Crystal & Space group & Case & Method & Result & observed \\
\hline
Pd$_4$S$_{0.5}$Se$_{0.5}$ & P$\bar{4}$2$_1$c, tetragonal & randomly mixed alloy & r2SCAN & mixing enthalpy ΔH$_{mix}$ 2.7 meV/atom; enthalpic interaction parameter 0.055 eV per shared site; crystal density 10.41 g/cm³; volume in excess of the Vegard's law prediction 0.0 % & - \\
cubic Na$_2$S & - & - & vdW-DF2 & compression modulus 28 GPa & bulk modulus = 49.4 GPa (antifluorite, isothermal, literature value used as model input) \\